DFT results

Within DFT-r2SCAN, K₃B₆O₁₀Br (R3m, no. 160) (temperature: 300 K) is found to have a frequency at which the normalised accumulated lattice thermal conductivity for 100 nm crystallites reaches 50% of 78 cm⁻¹ and a frequency at which the normalised accumulated lattice thermal conductivity for 100 nm crystallites reaches 90% of 504 cm⁻¹. LaIn3S6 (P21/m) (at 300 K) was studied in DFT-r2SCAN, where its frequency at which the normalised accumulated lattice thermal conductivity for 100 nm crystallites reaches 50% equals 44 cm⁻¹ and its frequency at which the normalised accumulated lattice thermal conductivity for 100 nm crystallites reaches 90% equals 140 cm⁻¹.